Computed values

Compound  Space group  Theory  Eliashberg coupling constant λ  Relative contribution of the three lowest phonon branches to λ [%]  Superconducting T<sub>c</sub> [K]  T<sub>c</sub> (anisotropic) [K]  Electronic specific heat coefficient γ including electron-phonon enhancement [mJ/(K² mol of formula units)]  D(E<sub>F</sub>) including both spins [per eV per atom]
Ge<sub>3</sub>Y<sub>5</sub>  P6<sub>3</sub>/mcm  r2SCAN meta-GGA  0.28  19  0.00  0.00  12  0.51